compound  space group  method  remark  bulk/shear modulus ratio  longitudinal acoustic velocity [km s⁻¹]  sound velocity vT (shear mode) [km s⁻¹]  vm [km s⁻¹]  θD [K]  κL,min [W/mK]
Al3 Ca2 Mg1 Zn4  #115  r2SCAN  metallic, and in good metals electrons carry most of the heat  2.23  5.00  2.65  2.96  324  0.78
Al2 Te3  #9  r2SCAN+rVV10  -  1.57  3.52  2.06  2.29  215  0.42
Ag2 Ba2 Cu1 F14 Zn1  #15  r2SCAN  -  2.79  4.14  2.04  2.29  285  0.80
C14H17ClN2  P-1  r2SCAN+rVV10  -  2.25  3.99  2.11  2.36  338  1.1